{"compound": "tetragonal double perovskite Sr2CdWO6", "space_group": "I4/m", "system": "under 6 GPa", "method": "GGA-PBEsol", "lowest optical-branch frequency at the BZ center (negative for an imaginary mode) [cm^-1]": -80.11, "average high-frequency dielectric constant": 4.810, "n_avg (long-wavelength limit, mean over directions)": 2.193, "birefringence (n_e − n_o)": 0.011}
{"compound": "Hf2Pb", "space_group": "I4/mmm", "method": "r²SCAN", "lowest optical-branch frequency at the BZ center (negative for an imaginary mode) [cm^-1]": 119.8}
{"compound": "Zr5Ta", "space_group": "P-62m", "system": "lattice parameters set to Ti5Ta values", "method": "HSE", "lowest optical-branch frequency at the BZ center (negative for an imaginary mode) [cm^-1]": -62.36}
{"compound": "SrCaO2", "space_group": "R-3m", "method": "r²SCAN", "lowest optical-branch frequency at the BZ center (negative for an imaginary mode) [cm^-1]": 140.3}
{"compound": "Y3Pd2Al", "space_group": "P4/mmm", "method": "PET-OMat-S (machine-learned potential)", "lowest optical-branch frequency at the BZ center (negative for an imaginary mode) [cm^-1]": 64.15}
{"compound": "ZnAl2B6", "space_group": "P6/mmm", "method": "HSE", "lowest optical-branch frequency at the BZ center (negative for an imaginary mode) [cm^-1]": 169.2}
{"compound": "Zr2Zn3Si", "space_group": "Pmm2", "method": "SevenNet-0 (machine-learned potential)", "lowest optical-branch frequency at the BZ center (negative for an imaginary mode) [cm^-1]": 59.68}
{"compound": "YScInN3", "space_group": "P2/m", "method": "GGA-PBEsol", "lowest optical-branch frequency at the BZ center (negative for an imaginary mode) [cm^-1]": 87.08}
{"compound": "NbTa2Ge2Si4", "space_group": "C222", "method": "MACE-MPA-0 (machine-learned potential)", "lowest optical-branch frequency at the BZ center (negative for an imaginary mode) [cm^-1]": 113.6}
{"compound": "ZnMn4S2Te3", "space_group": "R3m", "method": "PET-OMat-S (machine-learned potential)", "lowest optical-branch frequency at the BZ center (negative for an imaginary mode) [cm^-1]": 23.69}
{"compound": "BaHgSn", "space_group": "P-6m2", "method": "WC", "lowest optical-branch frequency at the BZ center (negative for an imaginary mode) [cm^-1]": -25.58}
{"compound": "chalcopyrite AgAlSe2", "system": "uniaxial strain ∥ [100]: -1%", "method": "GGA-PBEsol", "lowest optical-branch frequency at the BZ center (negative for an imaginary mode) [cm^-1]": 24.20}
{"compound": "Hg3SSeTe", "space_group": "Imm2", "method": "GGA-PBEsol", "lowest optical-branch frequency at the BZ center (negative for an imaginary mode) [cm^-1]": 16.35}
{"compound": "Pb3GeO8", "space_group": "P-4m2", "method": "PET-OMAD-S (machine-learned potential)", "lowest optical-branch frequency at the BZ center (negative for an imaginary mode) [cm^-1]": -132.8}
{"compound": "MgHgZn3Se5", "space_group": "R3m", "method": "r²SCAN", "lowest optical-branch frequency at the BZ center (negative for an imaginary mode) [cm^-1]": 23.10, "average lattice thermal conductivity at 300 K [W m⁻¹ K⁻¹]": 2.370, "lattice contribution to the thermal conductivity normal to the c axis at 300 K [W m⁻¹ K⁻¹]": 3.213, "direction-averaged lattice contribution to the thermal conductivity at 300 K with every element isotopically pure [W m⁻¹ K⁻¹]": 2.459}
{"compound": "Ga4NP2Sb", "space_group": "Pmm2", "method": "PET-OMat-S (machine-learned potential)", "lowest optical-branch frequency at the BZ center (negative for an imaginary mode) [cm^-1]": 55.80}
{"compound": "Y3InN", "space_group": "Pm-3m", "system": "+1.5% equibiaxial strain in (001)", "method": "PET-OMat-S (machine-learned potential)", "lowest optical-branch frequency at the BZ center (negative for an imaginary mode) [cm^-1]": 103.1}
{"compound": "4H-Ge", "space_group": "P63/mmc", "system": "-2.4% uniaxial strain along [11-20]", "method": "SG4", "lowest optical-branch frequency at the BZ center (negative for an imaginary mode) [cm^-1]": 44.71}
{"compound": "ZnTiF6", "space_group": "Fm-3m", "system": "+1.5% biaxial strain in the (001) plane", "method": "GGA-PBEsol", "lowest optical-branch frequency at the BZ center (negative for an imaginary mode) [cm^-1]": 28.84, "average high-frequency dielectric constant": 2.497, "n_avg (long-wavelength limit, mean over directions)": 1.580, "birefringence (n_e − n_o)": -0.003}
{"compound": "K6Zn3O", "space_group": "C2/m", "system": "lattice parameters set to K6Hg3O values", "method": "r²SCAN", "lowest optical-branch frequency at the BZ center (negative for an imaginary mode) [cm^-1]": 11.53}
{"compound": "monoclinic AlNbO4", "space_group": "C2/m", "system": "uniaxial strain ∥ [010]: -1.5%", "method": "r²SCAN", "lowest optical-branch frequency at the BZ center (negative for an imaginary mode) [cm^-1]": 130.7, "average high-frequency dielectric constant": 3.894, "n_avg (long-wavelength limit, mean over directions)": 1.973}
{"compound": "LaFe2Al", "space_group": "R-3m", "method": "r²SCAN", "lowest optical-branch frequency at the BZ center (negative for an imaginary mode) [cm^-1]": 98.96}
{"compound": "Zr2TiAu", "space_group": "P4/mmm", "method": "GGA-PBEsol", "lowest optical-branch frequency at the BZ center (negative for an imaginary mode) [cm^-1]": 91.32}
{"compound": "BaLaZn2Si2", "space_group": "P-3m1", "system": "+2% biaxial strain in the (0001) plane", "method": "SevenNet-l3i5 (machine-learned potential)", "lowest optical-branch frequency at the BZ center (negative for an imaginary mode) [cm^-1]": 54.71}
{"compound": "TaMo2S2Se4", "space_group": "P3m1", "method": "rVV10", "lowest optical-branch frequency at the BZ center (negative for an imaginary mode) [cm^-1]": 19.48}
{"compound": "CdZn4Se2Te3", "space_group": "R3m", "method": "HSE", "lowest optical-branch frequency at the BZ center (negative for an imaginary mode) [cm^-1]": 27.43}
{"compound": "BeSe", "space_group": "P4_2/mnm", "method": "r²SCAN", "lowest optical-branch frequency at the BZ center (negative for an imaginary mode) [cm^-1]": 41.50, "average lattice thermal conductivity at 300 K [W m⁻¹ K⁻¹]": 39.23, "lattice contribution to the thermal conductivity normal to the c axis at 300 K [W m⁻¹ K⁻¹]": 31.67, "c-axis phonon thermal conductivity κ_ph at T = 300 K [W m⁻¹ K⁻¹]": 54.34, "direction-averaged lattice contribution to the thermal conductivity at 300 K with every element isotopically pure [W m⁻¹ K⁻¹]": 50.67}
{"compound": "CdCN2", "space_group": "R-3m", "system": "shear strain of +2.4% between the [11-20] and [1-100] directions", "method": "GGA-PBEsol", "lowest optical-branch frequency at the BZ center (negative for an imaginary mode) [cm^-1]": 186.8, "average high-frequency dielectric constant": 4.565, "n_avg (long-wavelength limit, mean over directions)": 2.137}
{"compound": "AcHgO6I", "space_group": "P312", "system": "-1.5% equibiaxial strain in (0001)", "method": "r2SCAN+D3(BJ)", "lowest optical-branch frequency at the BZ center (negative for an imaginary mode) [cm^-1]": -51.36, "average high-frequency dielectric constant": 3.797, "n_avg (long-wavelength limit, mean over directions)": 1.949, "birefringence (n_e − n_o)": -0.120}
{"compound": "Mn3Al4", "space_group": "I4/mmm", "method": "PET-OMat-S (machine-learned potential)", "lowest optical-branch frequency at the BZ center (negative for an imaginary mode) [cm^-1]": 144.3}
{"compound": "CdY2Ag", "space_group": "P4/mmm", "system": "-1.2% equibiaxial strain in (001)", "method": "HISS", "lowest optical-branch frequency at the BZ center (negative for an imaginary mode) [cm^-1]": 74.73}
{"compound": "Ca3Al2Se6", "space_group": "R3", "method": "GGA-PBEsol", "lowest optical-branch frequency at the BZ center (negative for an imaginary mode) [cm^-1]": 39.57, "average high-frequency dielectric constant": 5.492, "n_avg (long-wavelength limit, mean over directions)": 2.344, "birefringence (n_e − n_o)": -0.020}